DFT results

compound	symmetry	functional	result
Y-Mg-Pt-Ga compound YMgPt2Ga4	Amm2, no. 38	DFT-r2SCAN	elastic constant (C11) 128 GPa; elastic constant (C12) 102 GPa; elastic constant (C13) 76.4 GPa; elastic constant (C22) 194 GPa; elastic constant (C23) 73.2 GPa; elastic constant (C33) 182 GPa
C15H14BrNO4	P1, no. 1	r²SCAN+rVV10	elastic constant (C44) 9.8 GPa; elastic constant (C55) 7.9 GPa; elastic constant (C66) 9.3 GPa; elastic constant (C14) 1.6 GPa; elastic constant (C15) -3.1 GPa; elastic constant (C16) 0.6 GPa
sidorenkite (sodium manganese carbonophosphate)	-	r²SCAN+U	elastic constant (C44) 3.4 GPa; elastic constant (C55) 37.1 GPa; elastic constant (C66) 26.6 GPa; elastic constant (C15) -6.5 GPa; elastic constant (C25) -3.1 GPa; elastic constant (C35) -1.6 GPa
PbMoO3(SeO3)	P-1, no. 2	DFT-r2SCAN	elastic constant (C11) 74.6 GPa; elastic constant (C12) 50.2 GPa; elastic constant (C13) 22.4 GPa; elastic constant (C22) 158 GPa; elastic constant (C23) 35.2 GPa; elastic constant (C33) 55.8 GPa
Sr4NiO6 (strontium nickel oxide)	R-3c, no. 167	r²SCAN+U	elastic constant (C11) 176 GPa; elastic constant (C12) 65.0 GPa; elastic constant (C13) 54.6 GPa; elastic constant (C33) 224 GPa; elastic constant (C44) 55.4 GPa; elastic constant (C14) 2.2 GPa
C20H28CuN10O8	P-1, no. 2	r²SCAN+rVV10	elastic constant (C11) 23.7 GPa; elastic constant (C12) 14.8 GPa; elastic constant (C13) 9.5 GPa; elastic constant (C22) 24.2 GPa; elastic constant (C23) 12.9 GPa; elastic constant (C33) 36.5 GPa
V3BO6	Pnma	r²SCAN+U	elastic constant (C11) 303 GPa; elastic constant (C12) 136 GPa; elastic constant (C13) 134 GPa; elastic constant (C22) 340 GPa; elastic constant (C23) 143 GPa; elastic constant (C33) 323 GPa
dimethyltellurium diiodide (C2H6TeI2)	C2/c, no. 15	r²SCAN+rVV10	elastic constant (C11) 12.8 GPa; elastic constant (C12) 8.2 GPa; elastic constant (C13) 9.4 GPa; elastic constant (C22) 13.1 GPa; elastic constant (C23) 5.7 GPa; elastic constant (C33) 12.5 GPa